Simulation summary

## NiAmAtO₆ (space group P312)
HSE06 results
calculated minimum direct band gap: 0.72 eV

## Hf2TaNb5 (space group I4/mmm)
r2SCAN results
unscreened plasma energy of the conduction electrons: 6.43 eV
unscreened plasma energy (minimum over polarisation directions): 5.20 eV
lowest-energy plasmon: 13.04 eV
Q_LSP (−ε′/ε″) at 633 nm: 0.74
solar absorptivity of the opaque material: 32 %
luminous transmittance of a 10 nm thick film: 35 %